Simulation summary

Within r²SCAN+rVV10, triclinic C₁₀H₁₅CuN₃O₄ (P-1, #2) is found to have a formation energy of -0.3 eV/atom.
Within r2SCAN meta-GGA, trigonal As2 In6 N3 P1 (P31m, #157) (under 6 GPa pressure) is found to have a lowest optical phonon at the zone centre (negative if imaginary) of 45.83 cm⁻¹.
CsGaO2 (Pbca) was studied in r2SCAN meta-GGA, where its computed band gap equals 4.0 eV.
orthorhombic Ag1 Sc1 Se4 Zr1 (Imma, #74) was studied in r²SCAN+rVV10, where its rms displacement along one axis at 298 K (Ag) equals 0.130 Å, its rms displacement along one axis at 298 K (Sc) equals 0.112 Å, its rms displacement along one axis at 298 K (Zr) equals 0.115 Å and its rms displacement along one axis at 298 K (Se) equals 0.106 Å.
Within r2SCAN meta-GGA, cubic Ir1 Sr2 (Fm-3m, #225) is found to have a permittivity at 633 nm (ε1) of -2.8 and a permittivity at 633 nm (ε2) of 9.9.
triclinic Cs4 O4 Po1 (P-1, #2) was studied in r²SCAN+rVV10, where its computed band gap equals 2.5 eV.
orthorhombic Au1 Cs1 Np1 S3 (Cmcm, #63) was studied in r²SCAN+rVV10, where its nearest neighbours (Au–S) equals 2.41 Å, its nearest neighbours (Np–S) equals 2.72 Å and its nearest neighbours (Cs–S) equals 3.50 Å.
Within r2SCAN meta-GGA, orthorhombic B4 Mo1 Ru2 (Immm, #71) is found to have a bulk modulus of 328 GPa.
Within r²SCAN+rVV10 with HSE06 band edges, the thorium self-interstitial (Thᵢ) in tetragonal Br1 N1 Th1 (P4/nmm, #129) is found to have an emission width at 300 K (electron capture at charge +4) of 0.40 eV.
Within r²SCAN+U, rhombohedral Bi1 Fe1 Ni2 O6 (R3, #146) (at a temperature of 600 K) is found to have a frequency below which heat is carried (50%) of 59 cm-1 and a frequency below which heat is carried (90%) of 159 cm-1.
Within r²SCAN with HSE06 band edges, a germanium substitutional on arsenic (GeAs) in tetragonal As5 Co5 Ta4 (I-4, #82) (at (x, y, z) = (0.09, 0.21, 0.75), Wyckoff 8g) is found to have an emission width at 300 K (electron capture at charge 0) of 0.32 eV.
Within r2SCAN meta-GGA, CaY2Al9 (R-3m) is found to have a plasma frequency of 3.50 eV, a rms Fermi velocity of 5.08 ×10⁵ m/s, a resistivity times mean free path of 21.6 ×10⁻¹⁶ Ω m², a lowest plasma frequency of 3.30 eV, a highest plasma frequency of 3.59 eV and a resistivity times mean free path along best axis of 20.3 ×10⁻¹⁶ Ω m².